According to r2SCAN+U, CuPdGaO$_{4}$ (space group Imma, orthorhombic) has an average QTAIM charge of Cu of 0.88 e, an average QTAIM charge of Pd of 1.40 e, an average QTAIM charge of Ga of 1.97 e and an average QTAIM charge of O of -1.06 e.
At the DFT (r2SCAN) level, SrAl$_{2}$Si$_{2}$O$_{8}$ (space group C2/c, monoclinic) shows an average QTAIM charge of Sr of 1.71 e, an average QTAIM charge of Al of 2.58 e, an average QTAIM charge of Si of 3.33 e and an average QTAIM charge of O of -1.69 e.
At the DFT (r2SCAN) level, ilmenite LiNbO$_{3}$ shows an average QTAIM charge of Li of 0.92 e, an average QTAIM charge of Nb of 2.80 e and an average QTAIM charge of O of -1.24 e.
At the DFT (r2SCAN) level, PdCuAl (space group Cmcm, orthorhombic) shows an average QTAIM charge of Pd of -1.48 e, an average QTAIM charge of Cu of -0.33 e and an average QTAIM charge of Al of 1.80 e.
At the DFT (r2SCAN) level, La2Cu2Ga3 (space group Cmcm) shows an average QTAIM charge of La of 1.41 e, an average QTAIM charge of Cu of -0.42 e and an average QTAIM charge of Ga of -0.66 e.
At the DFT (r2SCAN) level, Ca$_{2}$Pt$_{4}$CuP$_{3}$ (space group P-4m2, tetragonal) shows an average QTAIM charge of Ca of 1.45 e, an average QTAIM charge of Pt of -0.67 e, an average QTAIM charge of Cu of 0.19 e and an average QTAIM charge of P of -0.14 e.
According to DFT (r2SCAN), SrCa$_{2}$V$_{2}$O$_{8}$ (space group R-3, rhombohedral) has an average QTAIM charge of Sr of 1.68 e, an average QTAIM charge of Ca of 1.64 e, an average QTAIM charge of V of 2.23 e and an average QTAIM charge of O of -1.18 e.
At the DFT (r2SCAN) level, ScMoB$_{2}$ (space group Amm2, orthorhombic) shows an average QTAIM charge of Sc of 1.53 e, an average QTAIM charge of Mo of 0.35 e and an average QTAIM charge of B of -0.94 e.
According to r2SCAN+rVV10, RbNa$_{2}$Hg$_{2}$Br$_{7}$ (space group Imm2, orthorhombic) has an average QTAIM charge of Rb of 0.89 e, an average QTAIM charge of Na of 0.87 e, an average QTAIM charge of Hg of 0.73 e and an average QTAIM charge of Br of -0.58 e.
At the DFT (r2SCAN) level, Ti3GeO (space group Cmcm) shows an average QTAIM charge of Ti of 1.13 e, an average QTAIM charge of Ge of -1.90 e and an average QTAIM charge of O of -1.49 e.
At the r2SCAN+U level, elpasolite K$_{2}$NaFeF$_{6}$ shows an average QTAIM charge of K of 0.90 e, an average QTAIM charge of Na of 0.90 e, an average QTAIM charge of Fe of 2.12 e and an average QTAIM charge of F of -0.81 e.
At the DFT (r2SCAN) level, YFe$_{4}$Si$_{2}$ (space group Pnnm, orthorhombic) shows an average QTAIM charge of Y of 1.67 e, an average QTAIM charge of Fe of -0.06 e and an average QTAIM charge of Si of -0.71 e.
At the DFT (r2SCAN) level, TaMn2Ni9 (space group P4/mmm) shows an average QTAIM charge of Ta of 1.36 e, an average QTAIM charge of Mn of 0.69 e and an average QTAIM charge of Ni of -0.30 e.
According to DFT (r2SCAN), MnPd$_{12}$Au$_{5}$ (space group C2/m, monoclinic) has an average QTAIM charge of Mn of 1.02 e, an average QTAIM charge of Pd of -0.02 e and an average QTAIM charge of Au of -0.16 e.
According to r2SCAN+rVV10, Y$_{2}$OI$_{3}$ (space group C2/m, monoclinic) has an average QTAIM charge of Y of 1.88 e, an average QTAIM charge of O of -1.49 e and an average QTAIM charge of I of -0.70 e.
According to DFT (r2SCAN), Cu$_{5}$AlSi (space group Cmcm, orthorhombic) has an average QTAIM charge of Cu of -0.33 e, an average QTAIM charge of Al of 1.60 e and an average QTAIM charge of Si of 0.06 e.
According to r2SCAN+U+rVV10, Mn(SO4)2·2H2O (space group P-1) has an average QTAIM charge of Mn of 2.10 e, an average QTAIM charge of H of 0.67 e, an average QTAIM charge of S of 4.06 e and an average QTAIM charge of O of -1.29 e.
At the DFT (r2SCAN) level, Li$_{3}$CuF$_{6}$ (space group Pna2$_{1}$, orthorhombic) shows an average QTAIM charge of Li of 0.92 e, an average QTAIM charge of Cu of 1.76 e and an average QTAIM charge of F of -0.75 e.
At the DFT (r2SCAN) level, CuP2 (space group P21/c) shows an average QTAIM charge of Cu of 0.30 e and an average QTAIM charge of P of -0.15 e.
According to DFT (r2SCAN), LaMg$_{15}$ (space group P-6m2, hexagonal) has an average QTAIM charge of La of -1.89 e and an average QTAIM charge of Mg of 0.13 e.
At the r2SCAN+rVV10 level, RbAg$_{3}$GeS$_{4}$ (space group P2$_{1}$/m, monoclinic) shows an average QTAIM charge of Rb of 0.86 e, an average QTAIM charge of Ag of 0.36 e, an average QTAIM charge of Ge of 1.40 e and an average QTAIM charge of S of -0.83 e.
At the DFT (r2SCAN) level, La$_{2}$Rh$_{3}$Sn (space group R-3m, rhombohedral) shows an average QTAIM charge of La of 1.34 e, an average QTAIM charge of Rh of -0.92 e and an average QTAIM charge of Sn of 0.06 e.
According to DFT (r2SCAN), LaCuBN (space group P4/nmm) has an average QTAIM charge of La of 1.71 e, an average QTAIM charge of Cu of -0.06 e, an average QTAIM charge of B of 0.43 e and an average QTAIM charge of N of -2.07 e.
At the DFT (r2SCAN) level, Sc$_{2}$Cu$_{3}$Ga (space group Fmmm, orthorhombic) shows an average QTAIM charge of Sc of 1.55 e, an average QTAIM charge of Cu of -0.80 e and an average QTAIM charge of Ga of -0.72 e.
At the DFT (r2SCAN) level, Sc3PdPt2Ga3 (space group P-62m) shows an average QTAIM charge of Sc of 1.64 e, an average QTAIM charge of Pd of -1.14 e, an average QTAIM charge of Pt of -1.84 e and an average QTAIM charge of Ga of -0.04 e.
According to DFT (r2SCAN), Bi$_{6}$ZnO$_{7}$(PO$_{4}$)$_{2}$ (space group C2, monoclinic) has an average QTAIM charge of Bi of 2.00 e, an average QTAIM charge of Zn of 1.35 e, an average QTAIM charge of P of 3.85 e and an average QTAIM charge of O of -1.40 e.
At the r2SCAN+rVV10 level, Sr$_{2}$SnBiAs (space group P2$_{1}$/m, monoclinic) shows an average QTAIM charge of Sr of 1.40 e, an average QTAIM charge of Sn of -0.22 e, an average QTAIM charge of Bi of -0.92 e and an average QTAIM charge of As of -1.66 e.
According to DFT (r2SCAN), ZrZn$_{2}$Si (space group P4/mmm, tetragonal) has an average QTAIM charge of Zr of 1.32 e, an average QTAIM charge of Zn of -0.21 e and an average QTAIM charge of Si of -0.89 e.
According to r2SCAN+rVV10, Sn2Te3 (space group Pnma) has an average QTAIM charge of Sn of 0.70 e and an average QTAIM charge of Te of -0.47 e.
At the DFT (r2SCAN) level, Mn$_{4}$GaSiC$_{2}$ (space group P-6m2, hexagonal) shows an average QTAIM charge of Mn of 0.82 e, an average QTAIM charge of Ga of -0.27 e, an average QTAIM charge of Si of -0.36 e and an average QTAIM charge of C of -1.32 e.
According to DFT (r2SCAN), CaHg$_{2}$TeO$_{6}$ (space group R-3, rhombohedral) has an average QTAIM charge of Ca of 1.63 e, an average QTAIM charge of Hg of 1.07 e, an average QTAIM charge of Te of 3.43 e and an average QTAIM charge of O of -1.20 e.
According to DFT (r2SCAN), La$_{6}$NiGe$_{2}$ (space group P-62m, hexagonal) has an average QTAIM charge of La of 0.91 e, an average QTAIM charge of Ni of -1.68 e and an average QTAIM charge of Ge of -1.87 e.